Crystal; Space group; Case; Theory; Remark; Result
Tm₂Cu(SO₄)₂(TeO₃)₂; P-1, no. 2; -; DFT-r2SCAN; -; "elastic constant (C24) -0.8 GPa; elastic constant (C25) -5.9 GPa; elastic constant (C26) -3.7 GPa; elastic constant (C34) -0.8 GPa; elastic constant (C35) -2.6 GPa; elastic constant (C36) 11.6 GPa"
MgAl₂Se₄ (magnesium aluminum selenide); Pm, no. 6; -; r2SCAN+rVV10; -; bulk modulus 40 GPa
Nb2WAl; P4/mmm; -; DFT-PBEsol; -; formation energy -0.11 eV per atom
Ra₂SrRuO₆ (radium strontium ruthenium oxide); Fm-3m, no. 225; -; DFT-r2SCAN; -; sizes of spin moments (with spin-orbit coupling, Ru) 1.06 μB
NaTl₂NpBr₆ (sodium thallium neptunium bromide); P2₁/c, no. 14; -; r2SCAN+U; -; "field gradient Vzz (Na) 0.165 ×10²¹ V/m²; field gradient's asymmetry (Na) 0.55; quadrupole coupling size (Na) 0.416 MHz; highest NQR line (Na) 0.218 MHz; field gradient Vzz (Tl) -4.44 ×10²¹ V/m²; field gradient's asymmetry (Tl) 0.65"
La-Pt-Au compound La₂PtAu₃; Pmm2, no. 25; -; DFT-r2SCAN; elastically unstable; "elastic constant (C44) 9.1 GPa; elastic constant (C55) -7.4 GPa; elastic constant (C66) 32.1 GPa"
ZnGa4As4S; R3m; -; DFT-r2SCAN; -; "vibrational free energy (50 K) 34 meV/atom; vibrational free energy (100 K) 30 meV/atom; vibrational free energy (200 K) 12 meV/atom; vibrational free energy (298 K) -16 meV/atom; vibrational free energy (600 K) -146 meV/atom; vibrational free energy (1000 K) -376 meV/atom"
CdMnO₃ (cadmium manganese oxide); R-3, no. 148; -; r2SCAN+U; -; "site moments (Mn) 2.68 μB; site moments (O) -0.03 μB"
SiTe₂; P2₁/c, no. 14; absolute temperature 300 K; r2SCAN+rVV10; -; "cubic forces at classical thermal displacements percent of harmonic 18; four phonon percent of heat carrying phonons scattering 10; tunnelling percent of conductivity 4"
Cs2OsO3; P63/mmc; -; r2SCAN+rVV10 shifted to the HSE06 gap; -; "refractive index at long wavelengths 1.77; electronic permittivity 3.13; refractive index at 589 nm 1.81; birefringence at long wavelengths 0.065; birefringence at 589 nm 0.063; Abbe number 23"
AlTc₃O₁₂ (aluminum technetium oxide); R3c, no. 161; -; DFT-r2SCAN; -; volume 16.8 Å³ per atom
PbBi₆O₄(PO₄)₄; P-1, no. 2; -; r2SCAN with spin–orbit coupling; -; "valence spin splitting 0.00 meV; valence spin splitting coefficient α 0.00 eV Å; conduction spin splitting 0.00 meV; conduction spin splitting coefficient α 0.00 eV Å"
InHfF₅ (indium hafnium fluoride); P2₁/c, no. 14; -; DFT-r2SCAN; -; "electron mass (along b) 0.73 m_e; electron mass (at 3° from c) 3.8 m_e; electron mass (at 3° from the normal to the bc plane) 16 m_e"
Ni-Rh-Zn compound Ni₂RhZn; I4/mmm, no. 139; -; DFT-r2SCAN; -; states at the Fermi level 0.60 per eV per atom
Zr₂Pt₂AlSb (zirconium platinum aluminum antimonide); I-42d, no. 122; absolute temperature 300 K; DFT-r2SCAN; -; "lattice thermal conductivity within one 100 nm grain (a) 6.2 W/(m K); lattice thermal conductivity within one 100 nm grain (b) 6.2 W/(m K); lattice thermal conductivity within one 100 nm grain (c) 5.8 W/(m K)"
Bi2Ge2O7; C2/m; on the lattice of Bi2Si2O7; DFT-HSE06; -; calculated smallest direct gap 3.126 eV
LiMoO₂ (lithium molybdenum oxide); R-3m, no. 166; -; r2SCAN+U; -; "magnetisation 0.00 T; lead of parallel spins over the best other order -228 meV per magnetic atom"
Zn2GaPN4; I-4; C on N's site; r2SCAN with HSE06 band edges; -; "transition level above valence band (+1/0) 0.64 eV; transition level below conduction band (+1/0) 3.24 eV; transition level above valence band (0/-1) 1.53 eV; transition level below conduction band (0/-1) 2.35 eV"
Fr2Rh3O4; Fmmm; -; DFT-r2SCAN; -; "mean Bader basin volume (Fr) 41.7 Å³; mean Bader basin volume (Rh) 15.5 Å³; mean Bader basin volume (O) 14.4 Å³"
Hf4Fe3Ir; Pmmm; -; DFT-r2SCAN; -; volume 16.1 Å³ per atom
Ba-Ir-Ga-Al compound BaIr₂GaAl; P4/nmm, no. 129; -; r2SCAN+rVV10; -; bulk modulus 24 GPa
Ba₆Mg₇H₂₆ (barium magnesium hydride); Immm, no. 71; absolute temperature 300 K; DFT-r2SCAN; -; "cubic forces at classical thermal displacements percent of harmonic 20; four phonon percent of heat carrying phonons scattering 10; tunnelling percent of conductivity 9"
CrSiSe₃; R-3, no. 148; -; r2SCAN+rVV10; -; largest spin moment within a sphere 2.92 μB
La₄Ti₂W₇O₂₇ (lanthanum titanium tungsten oxide); P321, no. 150; -; DFT-r2SCAN; -; volume 13.2 Å³ per atom